Simulation summary

formula  space group  method  result
ordered In0.5Ga0.5Sb  P3m1, No. 156  PBE  unit cell volume 133.1 Å³; number of atoms in the cell 4
AgBr4CuRb  P42/mmc, No. 131  PET-OMat-S (machine-learned potential)  cell volume 517.8 Å³; number of formula units Z 2